Computed values

When AuTiS₂ in No. 194 is calculated with r2SCAN meta-GGA, the volume is 19.1 Å³/atom.